{"compound": "RaBa2PbTe4", "space_group": "Cmmm", "method": "DFT-r2SCAN", "formation energy [eV per atom]": -1.7}
{"compound": "ruthenium nitride (RuN)", "space_group": "F-43m", "system": "no spin", "method": "r2SCANh", "formation energy [eV per atom]": 0.2}
{"compound": "titanium niobium hafnium silicide (Ti2NbHfSi4)", "space_group": "Pmmm", "method": "WC", "remark": "doubtful: it includes the strain energy of another functional's geometry", "formation energy [eV per atom]": -0.5}
{"compound": "FeSi-type RuGe", "method": "TM", "formation energy [eV per atom]": -0.4}
{"compound": "iron molybdenum sulfide (FeMo2S4)", "space_group": "C2/c", "method": "DFT-r2SCAN", "formation energy [eV per atom]": -0.8}
{"compound": "TbBrCl2", "space_group": "C2/m", "method": "r2SCAN+rVV10", "formation energy [eV per atom]": -2.5}
{"compound": "CsRbAs2F8", "space_group": "C2", "method": "DFT (LDA)", "formation energy [eV per atom]": -2.6}
{"compound": "CaPS2Br", "space_group": "C2/m", "method": "r2SCAN+D3(BJ)", "formation energy [eV per atom]": -1.2}
{"compound": "sodium terbium dysprosium telluride (Na3Tb2DyTe6)", "space_group": "C2/m", "method": "r2SCAN+rVV10", "formation energy [eV per atom]": -1.6}
{"compound": "Hf-Ti-Mn-Ni compound HfTiMnNi", "space_group": "P4mm", "method": "vdW-DF-cx", "formation energy [eV per atom]": -0.4}
{"compound": "chromium nitride (CrN2)", "space_group": "P63/mmc", "method": "DFT-r2SCAN", "formation energy [eV per atom]": -0.3}
{"compound": "iron gallium silicide (Fe3Ga3Si2)", "space_group": "P-1", "method": "DFT-r2SCAN", "formation energy [eV per atom]": 0.0}